DFT results

Task: estimate the DFT-PBEsol result for Mg2LiKAs2 [P4mm, No. 99].
Answer: effective mass of electrons 0.17 mₑ

Task: estimate the r2SCAN+rVV10 result for calcium monotelluride (CaTe) [Pm-3m, No. 221].
Answer: effective mass of electrons 0.42 mₑ